## GaInN2 (space group R-3m)
DFT-PBE results
cell volume (hexagonal axes): 136.4 Å³
number of formula units Z: 3

## W2Al3Bi3Se13 (space group P312)
HSE06+D3 results
volume of the conventional unit cell: 958.4 Å³
number of atoms in the cell: 42

## LaRuSi3 (space group I4mm)
hybrid DFT (HSE06) results
cell volume (10 atoms): 178.7 Å³
volume per atom: 17.87 Å³

## LaPd3Pt2 (space group P6/mmm)
DFT (r2SCAN) results
unit cell volume (Z = 1): 111.4 Å³

## Ga2Au2SeTe3 (space group Fmm2)
PET-OMat-S (machine-learned potential) results
cell volume: 1425 Å³
number of formula units Z: 4
volume per atom: 44.54 Å³

## Ag5K3F8 (space group Amm2)
DFT (r2SCAN) results
unit cell volume (32 atoms): 506.4 Å³

## Rb3KSe2Br12 (space group P-4m2)
PET-OMat-S (machine-learned potential) results
unit-cell volume: 638.4 Å³
number of formula units Z: 1
volume per atom: 35.47 Å³

## half-Heusler PdMgSb (space group F-43m)
DFT (r2SCAN) results
volume of the conventional unit cell: 249.4 Å³
number of formula units Z: 4

## BaPtGaSnGe (space group Aem2)
PET-OMAD-S (machine-learned potential) results
conventional cell volume (Z = 4): 457.9 Å³

## dinickel boride (space group I4/mcm)
PET-OMATPES (a learned potential that was trained on r2SCAN), at its own relaxed structure and not DFT's results
cell volume V: 102.4 Å³
number of formula units Z: 4

## GaAgSi3H2Br2Cl (space group P-1)
DFT (r2SCAN) results
volume of the conventional unit cell (20 atoms): 443.6 Å³
volume per atom: 22.18 Å³

## ScGaAl2As4 (space group I4/mmm)
DFT (r2SCAN) results
conventional cell volume: 307.8 Å³
number of atoms in the cell: 16

## CaNaF3 (space group Pm-3m)
DFT (r2SCAN) results
conventional cell volume: 84.69 Å³
number of formula units Z: 1

## Al2Zr5C3 (space group R-3m)
SevenNet-l3i5 (machine-learned potential) results
cell volume (hexagonal axes, 30 atoms): 500.4 Å³
volume per atom: 16.68 Å³

## CrO(OH) (space group R3m)
DFT-PBE results
unit cell volume (hexagonal axes): 105.6 Å³
number of formula units Z: 3

## ordered Cd0.5Zn0.5Te (space group P3m1)
Stillinger-Weber (force field) results
cell volume V (16 atoms): 496.4 Å³